{"compound": "VH4O2Cl2", "space_group": "C2/m, no. 12", "method": "DFT-PBEsol", "remark": "not the ground state", "largest spin moment on one atom [μB]": 2.604}
{"compound": "YCr2AlO6", "space_group": "R3, no. 146", "system": "100% unlike-species pairs, R3 ordering", "method": "r2SCAN+rVV10", "largest spin moment on one atom [μB]": 2.572}
{"compound": "PrTeF", "space_group": "P4/nmm, no. 129", "method": "B1WC", "largest spin moment on one atom [μB]": 1.927}
{"compound": "NbAl2Mn3", "space_group": "P4/mmm", "method": "rev-vdW-DF2+SOC", "remark": "doubtful: the result may owe much to the strain of another method's geometry", "largest spin moment on one atom [μB]": 2.692}
{"compound": "bismuth ferrite", "space_group": "Pm, no. 6", "method": "DFT-r2SCAN", "remark": "not the ground state", "largest spin moment on one atom [μB]": 3.853, "measured": "BiFeO3 (R3c): ordered moment = 3.75 μB (for Fe)"}
{"compound": "RaMnSO6", "space_group": "P312, no. 149", "system": "under an applied pressure of 6 GPa", "method": "DFT-HSE06", "largest spin moment on one atom [μB]": 2.900}
{"compound": "MoMnBr5", "space_group": "C2/c", "method": "DFT-r2SCAN", "largest spin moment on one atom [μB]": 4.417}
{"compound": "Na2MnSnSe4", "space_group": "P-4, no. 81", "system": "neutral interstitial Cu, supercell of 32 atoms", "method": "B1WC", "largest spin moment on one atom [μB]": 4.382}